Ag2CdSiTe4 (I-42m) by MACE-MPA-0+D3(BJ) (machine-learned potential) → volume of the unit cell 496.9 Å³, number of formula units Z 2
TiCo$_{2}$Al (P4/mmm) by PBE → volume of the unit cell 49.96 Å³, number of atoms in the cell 4
SrGeF6 (R-3m) by r2SCAN → volume of the unit cell (hexagonal axes, 24 atoms) 297.8 Å³
Sr$_{5}$CaZn$_{4}$Ga$_{2}$ (P3m1) by r2SCAN → volume of the unit cell 341.0 Å³, number of formula units Z 1, volume per atom 28.42 Å³